[PBE0] Au2Ti (space group I4/mmm): spin moment of titanium = 0.81 μB